Calculated properties

Crystal  Symmetry  System  Theory  Remark  Result
Ca2Ag3AlSn4 intermetallic  C222  Ge_Sn (site 3 of 3), 1 in 12  HSE06  -  substitution energy E_sub -0.02 eV
SrMg2Nb2O8 (strontium magnesium niobium oxide)  R3m  -  HSE06  -  theoretical band gap 5.19 eV
CaZr2TeO8  Cmmm  Ca_Zr  r2SCAN with HSE06 band edges  -  full width at half maximum of the emission band at room temperature for electron capture at charge -1 0.78 eV
ordered MgSe0.4Te0.6  I-4m2  -  GGA-PBEsol  -  lowest q = 0 optical phonon frequency ν_opt (minus sign if imaginary) 37.78 cm-1; ⟨ε∞⟩ 5.362; polarization-averaged long-wavelength refractive index 2.316; ne − no 0.004
RbTl2Br3 (rubidium thallium bromide)  Immm  -  r2SCAN+rVV10  -  energy above hull (E_hull) 25 meV atom⁻¹; cohesive energy 2.94 eV/atom; theoretical density 5.45 g/cc; ΔHf (incl. SOC) -1.215 eV/atom
ordered Cd0.5Zn0.5Se  Cm  Sm_Cd, site 2a at 0.24 0 0.73, in the growth that favours it most  r2SCAN+rVV10 with HSE06 band edges  -  energy of defect formation with the Fermi level at the gap centre 0.96 eV
LiNb2O5 (lithium niobium oxide)  Cmcm  -  r²SCAN  -  G-modulus 50 GPa; E 134 GPa
Fm-3m Al(110) on P4/nmm LaOF(101)  -  -  r2SCAN+rVV10  -  shortest interatomic distance across the interface 1.79 Å; interfacial dipole energy 1.63 eV
ordered Mg0.5Zn1.5Ir  Cmmm  -  r²SCAN  -  Im ε_inter at ħω = 3 eV 8.7; Im ε_inter at ħω = 5 eV 11
Ag3AsSe3  R3c  -  r2SCAN shifted to the HSE06 gap  -  theoretical absorption onset relative to the band gap 0.49 eV; lowest photon energy with direct absorption coefficient α_dir ≥ 10 μm⁻¹ 2.58 eV; direct-transition absorption coefficient α(589 nm) 2.7 per μm; maximum theoretical PV efficiency for a 0.5-micrometer-thick absorber (direct absorption only) 16.2 %
CoNi4Be intermetallic  P4/mmm  -  PBEsol+DMFT at 600 K with a fixed double counting  -  magnetic-ion share of the DMFT DOS at the gap edge where that share is smaller (0 if gapless or if a wide band sets the gap) 0.00 %; site-averaged persistent magnetic moment μ_Co in DMFT 1.08 Bohr magnetons
K3TaS2Se2  Fmm2  -  PET-OMAD-S (machine-learned potential)  without LO-TO splitting  maximum zone-center phonon frequency (no LO-TO splitting) 424 cm-1